First-principles data

Crystal & Symmetry & Functional & Remark & Result \\
\hline
LaBiSnS5 & I4/mmm & r2SCAN+rVV10 & - & volume of the conventional unit cell (Z = 4) 754.9 Å³; volume per atom 23.59 Å³ \\
WMo3S8 & Imm2 & GFN1-xTB (tight binding) & doubtful: it relaxed to a cell whose proportions differ from the given one's by over 8% & conventional cell volume 421.7 Å³; number of formula units Z 2 \\
Mg3N2O8 & P21/c & PET-OMAD-S (machine-learned potential) & - & unit-cell volume (26 atoms) 273.4 Å³ \\
Ti2BiNaO6 & R3, #146 & PBE & - & volume of the conventional unit cell (hexagonal axes, Z = 3) 364.5 Å³ \\